First-principles data

auerbakhite (MnTl2As2S5) | r2SCAN | ⟨V_Bader⟩(Tl): 31.9 Å³ | ⟨V_Bader⟩(Mn): 12.0 Å³ | ⟨V_Bader⟩(As): 21.3 Å³ | ⟨V_Bader⟩(S): 26.5 Å³
BSe (No. 42) | DD-RSH-CAM | calculated minimum direct energy gap: 4.398 eV
amorphous Ge36Sb32S32 | r²SCAN with HSE06's shift (remark: a learned potential made the glass) | index of refraction (n) for 1550 nm light: 4.180
Ni12Y (No. 139) | r2SCAN | calculated electronic band gap: 0.00 eV
HgAg2GeTe4 (No. 82) | HSE06+SOC | intrinsic Seebeck coefficient at 300 K with DOS scattering: -528 μV K⁻¹ | intrinsic Seebeck coefficient at 600 K with DOS scattering: -256 μV K⁻¹ | intrinsic Seebeck coefficient at 900 K with DOS scattering: -176 μV K⁻¹
ZnNi12Cr3 (No. 123) | r2SCAN | minimum Ni–Ni interatomic distance: 2.48 angstrom | nearest-neighbour Cr–Ni distance: 2.49 angstrom | nearest-neighbour Ni–Zn distance: 2.49 angstrom
Sc5AsS5 (No. 12) | r2SCAN | plasma energy ħω_p: 3.64 eV | root mean square (RMS) electron velocity on the Fermi surface: 5.67 ×10⁵ m/s | product of electrical resistivity ρ and carrier mean free path λ: 21.9 ×10⁻¹⁶ Ω m² | lowest free-carrier plasma energy: 3.16 eV | largest principal plasma frequency: 3.95 eV | best-axis ρλ: 19.0 ×10⁻¹⁶ Ω m²
In3Ba (No. 63) | r2SCAN | electric field gradient (EFG) Vzz at barium nuclei: -2.35 ×10²¹ V/m² | ηQ(Ba): 0.40 | absolute value of the nuclear quadrupole coupling constant of barium: 13.4 MHz | highest pure quadrupole resonance frequency of barium: 6.88 MHz